Au1 Ba1 Bi1 Te3 (P2_1/m) was studied in r²SCAN+rVV10, where its dNN(Au–Au) equals 2.87 Å, its minimum gold–tellurium bond distance d_min equals 2.89 Å, its minimum bismuth–tellurium bond distance d_min equals 3.10 Å and its minimum barium–tellurium bond distance d_min equals 3.48 Å.

Within r²SCAN, Mn1 Rh1 V6 (Amm2) is found to have a minimum vanadium–manganese bond distance d_min of 2.52 Å, a dNN(V–V) of 2.52 Å and a minimum vanadium–rhodium bond distance d_min of 2.55 Å.

Cd3 Cs4 F10 (I4/mmm) was studied in r²SCAN, where its minimum cadmium–fluorine bond distance d_min equals 2.21 Å and its minimum cesium–fluorine bond distance d_min equals 2.98 Å.

Within r²SCAN+rVV10, Cd2 Hg2 Mg1 Te5 (I-4m2) is found to have a minimum magnesium–tellurium bond distance d_min of 2.79 Å, a minimum cadmium–tellurium bond distance d_min of 2.82 Å and a minimum mercury–tellurium bond distance d_min of 2.82 Å.

C4H4BrCu3N6 (P-1) was studied in r²SCAN+rVV10, where its minimum carbon–hydrogen bond distance d_min equals 1.08 Å, its minimum carbon–nitrogen bond distance d_min equals 1.32 Å, its minimum copper–nitrogen bond distance d_min equals 1.86 Å and its minimum copper–bromine bond distance d_min equals 2.50 Å.

Within r²SCAN, Pd8AuSb2 (C2/m) is found to have a minimum palladium–antimony bond distance d_min of 2.61 Å and a minimum palladium–gold bond distance d_min of 2.77 Å.

Ag2 Ca8 Sr1 (C2/m) was studied in r²SCAN, where its minimum calcium–silver bond distance d_min equals 3.02 Å and its minimum strontium–calcium bond distance d_min equals 3.82 Å.

Ca1 La4 Y5 (C2/m) was studied in r²SCAN, where its minimum lanthanum–yttrium bond distance d_min equals 3.61 Å, its dNN(La–La) equals 3.65 Å, its dNN(Y–Y) equals 3.68 Å and its minimum calcium–yttrium bond distance d_min equals 3.69 Å.

Within r²SCAN+U, ordered NpBr0.5Cl2.5 (Pm) is found to have a minimum neptunium–chlorine bond distance d_min of 2.90 Å and a minimum neptunium–bromine bond distance d_min of 3.05 Å.

Within r²SCAN, KZn(HPO4)(H2PO4)·H2O (P-1) is found to have a minimum hydrogen–oxygen bond distance d_min of 0.97 Å, a minimum phosphorus–oxygen bond distance d_min of 1.51 Å, a minimum zinc–oxygen bond distance d_min of 1.92 Å and a minimum potassium–oxygen bond distance d_min of 2.81 Å.

Ti2Co2Ni2GaAl (P-4m2) was studied in r²SCAN, where its minimum nickel–aluminum bond distance d_min equals 2.53 Å, its minimum titanium–cobalt bond distance d_min equals 2.53 Å, its minimum titanium–nickel bond distance d_min equals 2.53 Å and its minimum cobalt–gallium bond distance d_min equals 2.54 Å.

Within r²SCAN+rVV10, Rb2NpI6 (R-3) is found to have a minimum neptunium–iodine bond distance d_min of 2.99 Å and a minimum rubidium–iodine bond distance d_min of 3.70 Å.

Cl6 Fr1 Nb1 (C2/c) was studied in r²SCAN+rVV10, where its minimum niobium–chlorine bond distance d_min equals 2.36 Å and its minimum francium–chlorine bond distance d_min equals 3.59 Å.

Cs2 N5 O15 Pt1 (P3_221) was studied in r²SCAN, where its minimum nitrogen–oxygen bond distance d_min equals 1.21 Å, its minimum platinum–oxygen bond distance d_min equals 2.00 Å and its minimum cesium–oxygen bond distance d_min equals 2.99 Å.

Hf2RhAg3 (P4mm) was studied in r²SCAN, where its minimum hafnium–rhodium bond distance d_min equals 2.75 Å, its minimum hafnium–silver bond distance d_min equals 2.79 Å and its dNN(Ag–Ag) equals 2.83 Å.

Within r²SCAN+rVV10, Br6 In1 K3 Na2 (C2/m) is found to have a minimum sodium–bromine bond distance d_min of 2.98 Å, a minimum potassium–bromine bond distance d_min of 3.15 Å and a minimum indium–bromine bond distance d_min of 3.22 Å.

C1 Fe1 Mn2 (P2_1/c) was studied in r²SCAN, where its minimum iron–carbon bond distance d_min equals 1.94 Å and its minimum manganese–carbon bond distance d_min equals 1.99 Å.

Within r²SCAN+rVV10, Sb4 Sn1 Te7 (P-3m1) is found to have a minimum antimony–tellurium bond distance d_min of 3.00 Å and a minimum tin–tellurium bond distance d_min of 3.13 Å.

CoNiRh2 (P4/mmm) was studied in r²SCAN, where its minimum cobalt–rhodium bond distance d_min equals 2.58 Å and its minimum nickel–rhodium bond distance d_min equals 2.58 Å.

Within r²SCAN, F5 Sc1 Zn1 (C2/c) is found to have a minimum zinc–fluorine bond distance d_min of 1.90 Å and a minimum scandium–fluorine bond distance d_min of 1.99 Å.

Au1 Mn1 Ni1 (Imm2) was studied in r²SCAN, where its minimum manganese–nickel bond distance d_min equals 2.55 Å and its minimum nickel–gold bond distance d_min equals 2.70 Å.

Cr1 O8 P2 Ra1 (C2/m) was studied in r²SCAN+U, where its minimum phosphorus–oxygen bond distance d_min equals 1.52 Å, its minimum chromium–oxygen bond distance d_min equals 1.84 Å and its minimum radium–oxygen bond distance d_min equals 2.85 Å.

Within r²SCAN, Co1 La2 P1 (Amm2) is found to have a minimum cobalt–phosphorus bond distance d_min of 2.51 Å, a minimum lanthanum–phosphorus bond distance d_min of 3.04 Å and a minimum lanthanum–cobalt bond distance d_min of 3.05 Å.

Within r²SCAN, O6 Pu1 Ra2 Zn1 (Fm-3m) is found to have a minimum plutonium–oxygen bond distance d_min of 2.08 Å, a minimum zinc–oxygen bond distance d_min of 2.15 Å and a minimum radium–oxygen bond distance d_min of 2.99 Å.

C20H14N2 (P21) was studied in r²SCAN+rVV10, where its minimum carbon–hydrogen bond distance d_min equals 1.08 Å, its minimum carbon–nitrogen bond distance d_min equals 1.33 Å and its dNN(C–C) equals 1.37 Å.

Within r²SCAN+rVV10, Cu1 In5 Te8 (P-42m) is found to have a minimum copper–tellurium bond distance d_min of 2.59 Å and a minimum indium–tellurium bond distance d_min of 2.77 Å.

Cu1 Ga2 Mn1 Rh2 Ti2 (P-4m2) was studied in r²SCAN, where its minimum titanium–manganese bond distance d_min equals 2.56 Å, its minimum titanium–rhodium bond distance d_min equals 2.56 Å, its minimum manganese–gallium bond distance d_min equals 2.59 Å, its minimum rhodium–gallium bond distance d_min equals 2.59 Å and its minimum copper–gallium bond distance d_min equals 2.61 Å.

Within r²SCAN, beta-PdBi is found to have a minimum palladium–bismuth bond distance d_min of 2.86 Å and a dNN(Pd–Pd) of 2.87 Å.

La4Pd3Ag (Pmm2) was studied in r²SCAN, where its minimum lanthanum–palladium bond distance d_min equals 2.97 Å, its minimum palladium–silver bond distance d_min equals 3.00 Å and its dNN(Pd–Pd) equals 3.06 Å.

Within r²SCAN, Cu1 Ga2 Li4 Zn1 (P-4m2) is found to have a minimum copper–gallium bond distance d_min of 2.57 Å, a minimum lithium–gallium bond distance d_min of 2.57 Å, a dNN(Li–Li) of 2.58 Å and a minimum lithium–zinc bond distance d_min of 2.64 Å.

Within r²SCAN+rVV10, Ag3 F18 Sb2 (P2_1/c) is found to have a minimum antimony–fluorine bond distance d_min of 1.86 Å and a minimum silver–fluorine bond distance d_min of 1.87 Å.

Within r²SCAN+rVV10, Ce2 Se6 Tl1 (Immm) is found to have a dNN(Se–Se) of 2.36 Å, a minimum cerium–selenium bond distance d_min of 2.93 Å and a minimum thallium–selenium bond distance d_min of 3.40 Å.